| Crystal | Space group | System | Method | Remark | Result |
|---|---|---|---|---|---|
| shandite-type Rh$_{3}$Tl$_{2}$S$_{2}$ | - | - | r²SCAN+rVV10 | - | Drude plasma frequency for E ∥ a 2.90 eV; ω$_{p}$,b 2.90 eV; plasma frequency along the c axis 3.18 eV; ħω_p (largest principal component) 3.18 eV |
| Ba$_{2}$MgS$_{3}$ | P$\bar{3}$m1 | - | PBEsol | - | orientationally averaged effective hole mass (harmonic average) 0.507 m0; G$_{H}$ 22.52 GPa; Young's modulus (Voigt–Reuss–Hill average) 59.16 GPa; second-order elastic constant C$_{11}$ 72.29 GPa; second-order elastic constant C$_{12}$ 42.98 GPa |
| CaCuSb | P6$_{3}$/mmc | point defect Vac$_{\mathrm{Sb}}$, in the growth environment that most promotes this defect | r²SCAN with HSE06 band edges | further charges may be stable | defect formation energy at the valence band maximum (q = -1) 1.77 eV; defect formation energy at the valence band maximum (q = -2) 1.94 eV; defect formation energy at the valence band maximum (q = -3) 2.63 eV |
| ZrAtBr2 | Ama2 | - | HSE06 | - | largest sphere-integrated Zr moment magnitude 0.23 μB |
| MoTi3S4Se4 | P3m1 | - | rev-vdW-DF2 | - | DOS within ~0.4 eV of E$_{F}$ 0.419 states/eV per atom |
| Ti$_{2}$ZnAl$_{3}$ | Cmmm | (1 0 0) surface, 5.8 Å slab | HSE12s | - | WF 4.12 eV |
| Cu2GeSiTe4 | Fmm2 | - | r²SCAN+rVV10 | - | N(E$_{F}$) including spin-orbit coupling 0.03 per eV per atom |
| LiTl2RuCl6 | P-3m1 | - | r²SCAN+rVV10 | - | zz component of the Ru electric-field-gradient tensor in its principal axis system 16.4 ×10²¹ V/m²; Ru quadrupolar asymmetry parameter η$_{Q}$ 0.93; magnitude of C$_{Q}$(Ru) 182 MHz; maximum ruthenium nuclear quadrupole resonance (NQR) frequency 48.7 MHz; zz component of the Cl electric-field-gradient tensor in its principal axis system 13.5 ×10²¹ V/m²; Cl quadrupolar asymmetry parameter η$_{Q}$ 0.26 |
| Li$_{2}$CeNiO$_{4}$ | I$\bar{4}$m2 | - | r²SCAN+U | - | maximum integrated spin magnetization within an atomic sphere 1.65 μB |
| Cu2CdSiSe4 | Pmn21 | +2.25% shear strain between [100] and [001] | GLLB-SC | - | computed E$_{g}$^dir 1.511 eV |
| Ca$_{2}$MgZn$_{4}$Al$_{3}$ | C222 | point defect Ni$_{\mathrm{Al}}$ (5-fold site), 1 in every 9 substituted | PBEsol | doubtful | substitutional energy 0.45 eV |
| PuGeF6 | R-3m | - | r²SCAN+U | - | zz component of the Ge electric-field-gradient tensor in its principal axis system -0.117 ×10²¹ V/m²; Ge quadrupolar asymmetry parameter η$_{Q}$ 0.00; magnitude of C$_{Q}$(Ge) 0.553 MHz; maximum germanium nuclear quadrupole resonance (NQR) frequency 0.092 MHz; zz component of the F electric-field-gradient tensor in its principal axis system 8.00 ×10²¹ V/m²; F quadrupolar asymmetry parameter η$_{Q}$ 0.04 |
| ZrRh | Cmcm | - | r2SCAN | - | zz component of the Zr electric-field-gradient tensor in its principal axis system 3.82 ×10²¹ V/m²; Zr quadrupolar asymmetry parameter η$_{Q}$ 0.72; magnitude of C$_{Q}$(Zr) 16.3 MHz; maximum zirconium nuclear quadrupole resonance (NQR) frequency 4.51 MHz; zz component of the Rh electric-field-gradient tensor in its principal axis system -2.71 ×10²¹ V/m²; Rh quadrupolar asymmetry parameter η$_{Q}$ 0.55 |
| Zr2Ti3Si4 | P21/c | - | r2SCAN | - | average interband ε₂ between 800 and 2500 nm 29 |
| TiVAt$_{6}$ | P$\bar{3}$1m | - | r2SCAN | - | T$_{N}$ 49 K; mean-field ordering temperature 135 K; Curie–Weiss temperature -120 K; magnon energy bandwidth 25 meV; maximum spin wave speed c$_{max}$ 24 km/s; magnon velocity (minimum) 5.0 km/s |
| Ba$_{3}$La$_{2}$Ti$_{2}$Nb$_{2}$O$_{15}$ | P$\bar{3}$m1 | - | r2SCAN | - | electron occupation of the 3d subshell per titanium atom 2.0; Ti 3d-band center vs. VBM (occupied states) -2.99 eV; electron occupation of the 4d subshell per niobium atom 2.6; Nb 4d-band center vs. VBM (occupied states) -3.48 eV; electron occupation of the 2p subshell per oxygen atom 5.0; O 2p-band center vs. VBM (occupied states) -1.99 eV |
| SrZrTeO6 | P-31c | - | r2SCAN | - | n-type DOS effective mass 0.99 m0; 300 K effective density of conduction-band states N$_{C}$ 2.5e+19 cm⁻³; E$_{CB2}$ − E$_{CB1}$ 0.00 eV; hole eff. mass 4.6 m0; m$_{h}$* (DOS) 7.3 m0; effective density of states at the valence band edge at 300 K 4.9e+20 cm⁻³ |
| U$_{2}$TiS$_{5}$ | Pnma | - | r2SCAN | - | DOS(E$_{F}$) 0.23 per eV per atom |
| Zr$_{2}$Ge | Pnma | - | r2SCAN | - | 4d-projected local density of states at the Fermi level per eV per zirconium atom 0.89; 4s-projected local density of states at the Fermi level per eV per germanium atom 0.012; 4p-projected local density of states at the Fermi level per eV per germanium atom 0.15 |
| scandium(III) selenide | Pnma | ε$_{biax}$ = +4.5% in the (001) plane | PBEsol | - | lowest zone-centre optic mode frequency (negative when imaginary) 57.70 cm⁻¹ |
| Li$_{2}$AgBiBr$_{6}$ | R3 | ε$_{biax}$ = +1% in the (0001) plane | HSE12s | - | computed energy gap 3.68 eV |
| WCo$_{2}$Ni | I4/mmm | - | r2SCAN | - | lowest zone-centre optic mode frequency (negative when imaginary) 163.9 cm⁻¹ |
| Hg2Zn4S3Se3 | P3m1 | +1% uniaxial strain along [0001] | r2SCAN | - | lowest zone-centre optic mode frequency (negative when imaginary) 21.24 cm⁻¹ |
| ScAs3O9 | Cc | electrons | HSE06 + spin-orbit coupling | - | Seebeck coefficient at 900 K and a carrier concentration of 1e+18 cm⁻³ -574 μV/K; Seebeck coefficient at 900 K and a carrier concentration of 1e+19 cm⁻³ -377 μV/K; Seebeck coefficient at 900 K and a carrier concentration of 1e+20 cm⁻³ -189 μV/K; Seebeck coefficient at 900 K and a carrier concentration of 1e+21 cm⁻³ -43 μV/K |